Simulation summary

CaCu$_3$O$_4$(100) surface (Pm$\bar{3}$n), outermost layer half a plane of CaCu$_2$, subsurface CuO$_4$, from the bulk band edges by r²SCAN -> surface ionization potential 3.0 eV
lanthanum oxytelluride(01$\bar{1}$1) surface (P$\bar{3}$m1) by r2SCAN+rVV10 -> surface ionization potential 4.1 eV